Calculated properties

PET-OMat-S (machine-learned potential) gives Zr2TiMoSi8 (P2) a volume of the conventional unit cell (Z = 1) of 182.3 Å³.

HSEsol gives TiMo2CN2 (Cm) a volume of the conventional unit cell (12 atoms) of 115.6 Å³ and a volume per atom of 9.630 Å³.

r2SCAN+D3 predicts that Ca(OH)2·5H2O (P1) has a volume of the conventional unit cell of 143.4 Å³ and a number of formula units Z of 1.

HISS gives InGa2BAs4 (R3m) a volume of the conventional unit cell (hexagonal axes) of 515.1 Å³, a number of formula units Z of 3 and a volume per atom of 21.46 Å³.

DFT (r2SCAN) gives RbMn2PTe (I4mm) a volume of the conventional unit cell (10 atoms) of 267.9 Å³ and a volume per atom of 26.79 Å³.

r2SCAN+rVV10 gives In3BO3 (P63/m) a volume of the conventional unit cell of 218.5 Å³ and a number of formula units Z of 2.

DFT (r2SCAN) predicts that CaCeNb2O8 (C2) has a volume of the conventional unit cell of 301.7 Å³ and a number of formula units Z of 2.

DFT (PBEsol) gives Ni2Cu2N (P4/mmm) a volume of the conventional unit cell (5 atoms) of 51.76 Å³.

DFT (PBEsol) predicts that WRh (Pmma) has a volume of the conventional unit cell (Z = 6) of 173.2 Å³.

DFT (PBEsol) predicts that KLaSe2 (R-3m) has a volume of the conventional unit cell (hexagonal axes) of 375.8 Å³, a number of formula units Z of 3 and a volume per atom of 31.32 Å³.

DFT (PBEsol) predicts that Nb2ZrTiN4 (P3m1) has a volume of the conventional unit cell of 83.84 Å³ and a number of formula units Z of 1.

DFT (r2SCAN) gives LaYSiO4Te (Pbcm) a volume of the conventional unit cell (Z = 4) of 503.4 Å³.